Computed values

At the r2SCAN+rVV10 level, K2HgTe2 [I4/mmm] shows a unit cell volume (Z = 2) of 445.3 Å³.
At the PET-MAD-S 1.6 (machine-learned potential) level, SrCaCl2 [R-3m] (remark: doubtful: it relaxed to a cell whose proportions differ from the given one's by over 8%) shows a cell volume V (hexagonal axes, 12 atoms) of 435.6 Å³.
At the r2SCANh level, perovskite lanthanum rhodate shows a unit cell volume (Z = 4) of 248.4 Å³.
At the DFT (r2SCAN) level, Ti₅BSb₃ [#193] shows a cell volume V of 302.2 Å³ and a number of formula units Z of 2.
At the DFT (r2SCAN) level, RbKCO₃ [#15] shows a cell volume V (Z = 4) of 393.4 Å³ and a volume per atom of 16.39 Å³.
According to DFT (r2SCAN), Ca₅Mg₃ [#123] has a unit-cell volume (Z = 1) of 275.0 Å³.
At the DFT (r2SCAN) level, NiP₄ [#88] shows a unit cell volume of 325.4 Å³ and a number of formula units Z of 4.
According to r2SCAN+rVV10, Ni₂CuAl [#139] has a unit cell volume of 89.21 Å³ and a number of atoms in the cell of 8.
At the DFT (PBEsol) level, LaAuCdCu [F-43m] shows a unit cell volume of 336.2 Å³ and a number of atoms in the cell of 16.
At the PET-MAD-S 1.6 (machine-learned potential) level, C11b TaNi₂ shows a unit cell volume of 77.51 Å³, a number of formula units Z of 2 and a volume per atom of 12.92 Å³.
At the r2SCANh level, PdCd₇Si₈As₄P₁₂ [#1] shows a volume of the unit cell (Z = 1) of 683.8 Å³ and a volume per atom of 21.37 Å³.
At the DFT (PBEsol) level, CdPtPd₂ [#123] shows a cell volume (Z = 1) of 62.15 Å³.
According to PET-MAD-S 1.6 (machine-learned potential), Ag2IBr [P4/nmm] has a unit cell volume (8 atoms) of 215.0 Å³.
According to DFT (PBEsol), Ba2CdBi2 [Cmc21] has a unit cell volume (20 atoms) of 768.4 Å³.
According to PET-MAD-S 1.6 (machine-learned potential), PbSn4Te5 [I4/mmm] has a unit cell volume of 662.6 Å³ and a number of formula units Z of 2.
At the DFT (r2SCAN) level, FrNaLiP [#31] shows a volume of the unit cell of 235.5 Å³ and a number of formula units Z of 2.
At the DFT (PBEsol) level, InAl₂P₃ [#119] shows a unit cell volume (12 atoms) of 263.7 Å³.
At the DFT (r2SCAN) level, CsBrF₂ [#123] shows a unit cell volume of 106.4 Å³ and a number of atoms in the cell of 4.
According to r2SCAN+U+rVV10, Rb₂CrBrCl₃ [#41] has a unit cell volume (Z = 4) of 826.3 Å³.
At the DFT (r2SCAN) level, sigma-nickel(II) pyrophosphate [#14] (remark: not the ground state) shows a unit cell volume of 226.2 Å³ and a number of atoms in the cell of 22.
At the DFT (PBEsol) level, MgZr₂As₃Cl [#123] shows a unit cell volume of 150.9 Å³ and a number of formula units Z of 1.
At the r2SCAN+U level, tungsten pentoxide (W₂O₅) [#15] shows a unit cell volume of 329.0 Å³, a number of formula units Z of 4 and a volume per atom of 11.75 Å³.
At the DFT (r2SCAN) level, Mg₂IrTcO₆ [#14] shows a conventional cell volume of 204.0 Å³ and a number of formula units Z of 2.
According to DFT (PBEsol), Zr₂Ti₂C₃ [#166] has a unit cell volume (hexagonal axes) of 272.4 Å³, a number of atoms in the cell of 21 and a volume per atom of 12.97 Å³.
At the DFT (PBEsol) level, Hf₃Zr₂C₅ [#139] shows a conventional cell volume of 248.5 Å³ and a number of formula units Z of 2.
According to rSCAN, Pt₂Si₃ [#194] has a volume of the conventional unit cell of 159.2 Å³ and a number of formula units Z of 2.
At the DFT (PBEsol) level, Ta₂Zr₂Ru [#139] shows a cell volume (Z = 2) of 184.6 Å³ and a volume per atom of 18.46 Å³.
According to DFT (r2SCAN), YAu2InAl [P4/nmm] has a cell volume of 212.3 Å³, a number of formula units Z of 2 and a volume per atom of 21.23 Å³.
According to LAK, InGaN2 [P-4m2] has a volume of the conventional unit cell of 55.56 Å³ and a number of formula units Z of 1.
At the DFT (PBEsol) level, CuHf₃S₆ [#157] shows a unit cell volume (10 atoms) of 197.4 Å³.
According to DFT-LDA, PbGeSSe [#6] has a conventional cell volume (8 atoms) of 194.8 Å³ and a volume per atom of 24.35 Å³.
At the DFT (r2SCAN) level, Y₄ZrIn₃ [#162] shows a cell volume of 448.2 Å³ and a number of formula units Z of 2.